MnFePb4 (I422) by DFT-PBEsol => cell volume 261.6 Å³, number of formula units Z 2
iridium ditelluride (IrTe2) (C2/m) by DFT (r2SCAN) => unit cell volume (Z = 6) 436.6 Å³, volume per atom 24.25 Å³
K2BaWO5 (Imm2) by DFT (r2SCAN) => cell volume (18 atoms) 297.5 Å³
Ba3Br2F4 (I4/mmm) by DFT (r2SCAN) => cell volume (Z = 2) 424.3 Å³
VMo2Cr (P-3m1) by DFT (r2SCAN) => cell volume V 340.8 Å³, number of atoms in the cell 24
RhAsS (Pca21) by N12 => cell volume V (12 atoms) 189.6 Å³
gallium orthotantalate (GaTaO4) (Cmmm) by vdW-DF2 => cell volume (Z = 2) 141.6 Å³, volume per atom 11.80 Å³
Y2Po3 (Fddd) by DFT (r2SCAN) => unit cell volume (80 atoms) 3007 Å³, volume per atom 37.59 Å³
distrontium silicate (Sr2SiO4) (P21/m) by revPBE0 => volume of the unit cell 214.2 Å³, number of atoms in the cell 14
Ti3MoC3 (Cmcm) by PET-OMAD-S (machine-learned potential) => unit-cell volume (Z = 4) 308.0 Å³
barium dioxide (BaO2) (Immm) by MACE-MPA-0 (machine-learned potential) => volume of the conventional unit cell 112.5 Å³, number of atoms in the cell 6, volume per atom 18.74 Å³
Bi2TiAlO6 (R3) by DFT (r2SCAN) => unit cell volume (hexagonal axes) 354.9 Å³, number of formula units Z 3, volume per atom 11.83 Å³